{"formula": "Li4PaU3S8", "sg": "R-3m", "xc": "r2SCAN", "E above hull [meV/atom]": 49, "atomization energy per atom [eV/atom]": 5.02, "ρ_calc [g/cm³]": 6.10, "formation energy with SOC [eV/atom]": -1.718}
{"formula": "C14H4S12", "sg": "No. 2", "xc": "r2SCAN+rVV10", "E above hull [meV/atom]": 365, "atomization energy per atom [eV/atom]": 4.82, "ρ_calc [g/cm³]": 2.05}
{"formula": "akimotoite (MgSiO3)", "sg": "No. 148", "xc": "r2SCAN", "E above hull [meV/atom]": 109, "atomization energy per atom [eV/atom]": 5.94, "ρ_calc [g/cm³]": 3.80, "lab value": "density = 3.8 g/cm³ (ilmenite, 298 K)"}
{"formula": "KF·4H2O", "sg": "No. 14", "xc": "r2SCAN+rVV10", "E above hull [meV/atom]": 0.0, "atomization energy per atom [eV/atom]": 3.62, "ρ_calc [g/cm³]": 1.51, "lab value": "density = 1.455 g/cm³ (291 K)"}
{"formula": "InMo4S8", "sg": "No. 216", "xc": "r2SCAN", "E above hull [meV/atom]": 17, "atomization energy per atom [eV/atom]": 4.62, "ρ_calc [g/cm³]": 5.11}
{"formula": "Ag2HfF6", "sg": "No. 15", "xc": "r2SCAN", "E above hull [meV/atom]": 0.0, "atomization energy per atom [eV/atom]": 4.74, "ρ_calc [g/cm³]": 7.21, "formation energy with SOC [eV/atom]": -2.809}
{"formula": "Pu2BrCl3", "sg": "C2/m", "xc": "r2SCAN+U", "E above hull [meV/atom]": 39, "ρ_calc [g/cm³]": 5.51}
{"formula": "BaRhF6", "sg": "No. 225", "xc": "r2SCAN", "E above hull [meV/atom]": 95, "atomization energy per atom [eV/atom]": 4.26, "ρ_calc [g/cm³]": 3.25}
{"formula": "K2AgIn3F12", "sg": "No. 166", "xc": "r2SCAN", "E above hull [meV/atom]": 63, "atomization energy per atom [eV/atom]": 3.90, "ρ_calc [g/cm³]": 4.03}
{"formula": "NaNd(SO4)2", "sg": "P-1", "xc": "r2SCAN", "remark": "4f levels left out", "E above hull [meV/atom]": 0.0, "ρ_calc [g/cm³]": 3.89, "lab value": "density = 3.88 g/cm³ (X-ray density)"}
{"formula": "K2SrCd2Se4", "sg": "No. 12", "xc": "r2SCAN+rVV10", "E above hull [meV/atom]": 18, "atomization energy per atom [eV/atom]": 3.26, "ρ_calc [g/cm³]": 4.38}
{"formula": "Na4Ni3Sb2O10", "sg": "No. 12", "xc": "r2SCAN+U", "E above hull [meV/atom]": 18, "ρ_calc [g/cm³]": 5.13, "formation energy with SOC [eV/atom]": -1.693}